Q: What does r2SCAN+rVV10 give for Cu2NiSiSe2Te2 [C2]?
A: The unit cell volume (16 atoms) is 354.4 Å³ and the volume per atom is 22.15 Å³.

Q: What does PET-MAD-S 1.6 (machine-learned potential) give for LiAlPI [P63mc]?
A: The unit cell volume (8 atoms) is 211.3 Å³.

Q: What does PET-OMat-S (machine-learned potential) give for SiGe [P-3m1]?
A: The unit-cell volume is 87.81 Å³, the number of formula units Z is 2 and the volume per atom is 21.95 Å³.

Task: estimate the MS-B86bl result for Co2B [I4/mcm].
Answer: volume of the unit cell 103.3 Å³ and number of formula units Z 4

Q: What does DFT (PBEsol) give for rhombohedral nickel subsulfide?
A: The volume of the conventional unit cell (hexagonal axes, 15 atoms) is 192.9 Å³ and the volume per atom is 12.86 Å³.

Q: What does DFT (PBE) give for Nb2CN [C2/m]?
A: The unit-cell volume is 265.5 Å³ and the number of formula units Z is 6.

Q: What does DFT (PBE) give for TaWSi4 [Cmmm]?
A: The volume of the conventional unit cell is 170.0 Å³ and the number of formula units Z is 2.

Task: estimate the CHGNet 0.3.0 (machine-learned potential) result for HfTiV2O8 [C222].
Answer: conventional cell volume 294.0 Å³ and number of formula units Z 2